Computed values

AlNiGd [P6̄2m, No. 189] by r²SCAN, with independent particles → thin-film extinction coefficient (k) at λ = 365 nm 2.70, film refractive index at 365 nm 2.22
AlHgSr [Imm2, No. 44] by r2SCAN → occupation n_5d per Hg atom 9.9, centroid of the occupied Hg 5d PDOS (E_F = 0) -7.81 eV, occupation n_3p per Al atom 3.1, centroid of the occupied Al 3p PDOS (E_F = 0) -2.05 eV
Ir₆MoTi₅ [Immm, No. 71] by r2SCAN → absorption cross section per particle volume (C_abs/V) for a small sphere immersed in water, 400 to 700 nm 7.4 μm²/μm³, absorption cross section per particle volume (C_abs/V) for a small sphere immersed in water, 700 to 1350 nm 2.4 μm²/μm³
AgRbSe₄ [P2₁2₁2₁, No. 19], Ag vacancy defect, in the growth environment that most promotes this defect by r²SCAN+rVV10 with HSE06 band edges (remark: From another starting structure this defect rearranged the whole cell, so a lower form exists, its energies are upper limits, and its levels may be wrong) → energy of defect formation with the Fermi level at the gap centre 0.38 eV
IrTi₄N₂ [Cmcm, No. 63] by r2SCAN → DOS at the Fermi level (SOC included) 0.40 per eV per atom, SOC-corrected cohesive energy 6.39 eV per atom
GaAgP₂S₆ [C2, No. 5], hole transport by HSE06 + SOC → Seebeck coefficient S at room temperature and doping concentration 1e+18 cm⁻³ 565 μV K⁻¹, Seebeck coefficient S at room temperature and doping concentration 1e+19 cm⁻³ 370 μV K⁻¹, Seebeck coefficient S at room temperature and doping concentration 1e+20 cm⁻³ 196 μV K⁻¹, Seebeck coefficient S at room temperature and doping concentration 1e+21 cm⁻³ 79 μV K⁻¹
aluminum antimonide [P6₃/mmc, No. 194] by PBEsol → ΔH_f 0.01 eV per atom [experimental value: AlSb (zincblende, F-43m): formation enthalpy -50.4 kJ/mol (298.15 K)]
Hf3Zr2In [Cmmm] by r2SCAN → modulus of rigidity (G) 45.0 GPa, Young's modulus E 118 GPa, Poisson's coefficient ν 0.31, density ρ 10.3 g/cm³, bulk modulus (K) 102 GPa, Ranganathan–Ostoja-Starzewski anisotropy index 1.3
CuPt₉Mo₂ [P4/mmm, No. 123] by r2SCAN → magnitude of the Mo spin magnetic moment with spin-orbit coupling 0.76 μ_B
Cs3MnO3 [P-1] by r²SCAN + SOC → magnetic anisotropy constant K 0.63 MJ/m³, anisotropy energy E_ani 0.65 meV per magnetic atom
Sn₁₂PoS₂₃ [R3, No. 146], gap: HSE06, wavelength: 589, thickness: 500 by an independent-particle absorption spectrum (r²SCAN, shifted to HSE06's gap) → theoretical blueshift of the optical absorption onset from the electronic band gap 0.15 eV, n at 589 nm 3.14, refractive-index anisotropy at 589 nm 0.066
Co₃W, (100) thin film, ~8 Å thick ({0001} of the parent hexagonal lattice), outermost Co replaced by Cu by HISS → workfunction 5.00 eV
orthorhombic samarium chromite by PBE+D3 → ΔH_f -2.82 eV per atom
Y₄GeO₈(110) [Pnma, No. 62], terminated by YO over O, from the bulk band edges by HSE06 → surface IP 5.17 eV
VGaO₃ [Cmcm, No. 63], 300 K by r²SCAN+U → median velocity of phonons carrying heat along the best-conducting direction 3.6 km/s, median lifetime of heat-carrying phonons along the direction of highest thermal conductivity 7.8 ps
monoclinic Ga2S3 [Cc], (010) surface, ending in Ga over GaS3, from the bulk band edges by HSE06 → surface EA 3.72 eV
SrCo3P2 [C2/m] by r2SCAN → orbital-resolved DOS at E_F for Sr 4d (eV⁻¹ per Sr atom) 0.20, orbital-resolved DOS at E_F for Co 3d (eV⁻¹ per Co atom) 0.45, orbital-resolved DOS at E_F for P 3p (eV⁻¹ per P atom) 0.20
C8H8Cl2N4Zn [Ccce] by r²SCAN+rVV10 → root-mean-square displacement of nitrogen atoms along a at 298 K 0.129 Å, u_rms(N) along b at 298 K 0.160 Å, root mean square atomic displacement (N, ∥ c, 298 K) 0.132 Å, root-mean-square displacement of hydrogen atoms along a at 298 K 0.207 Å, u_rms(H) along b at 298 K 0.233 Å, root mean square atomic displacement (H, ∥ c, 298 K) 0.204 Å
amorphous Al₅₀N₅₀, Co interstitial by HSE06 (remark: this method failed its lab check in oxides; a learned potential made the glass; often metastable) → std. dev. of the +3/+2 charge transition level (above VBM, over sites) 0.26 eV
BiTeSe [C2/m, No. 12], 300 K by r²SCAN+rVV10 → phonon thermal conductivity (κ_ph) 1.6 W/m-K, isotopically pure lattice thermal conductivity 1.6 W/m-K, lattice thermal conductivity at a grain size of 100 nm 1.1 W/m-K, thermal diffusivity of the lattice 1.2 mm²/s, ρc_v 1.30 MJ/(m³ K), mode-heat-capacity-weighted average anharmonic linewidth as a percentage of frequency 2.5
C₁₄H₁₈O₁₂S₂Zn(021) [P1̄, No. 2], terminated by H (out of C₂HO₃) over H (out of 3 H), O, 3 H, 2 H (out of 3 H), C₂O₃ (out of C₂HO₃) and C₂HO by r²SCAN+rVV10 → surface energy 0.23 J m⁻²
Y6As2PSe3 [C2/m] by r2SCAN → cell volume per atom 24.1 Å3/atom
LiCd₄Ge₅O₁₅H [P1̄, No. 2] by r2SCAN → electron DOS mass m_de 0.32 m_e, electron effective density of states (Nc) at room temperature 4.6e+18 cm^-3, energy offset of the second conduction band from the first 1.49 eV, effective mass of holes 9.7 m_e, density of states effective mass of holes 8.3 m_e, hole effective density of states (Nv) at room temperature 6e+20 cm^-3
amorphous 38Al₂O₃–27.8La₂O₃–19.4Y₂O₃–14.8HfO₂ (mol%) by r²SCAN+rVV10 (remark: a learned potential made the glass) → harmonic lattice specific heat C_V at 500 K 0.508 J/g·K, harmonic lattice specific heat C_V at 600 K 0.526 J/g·K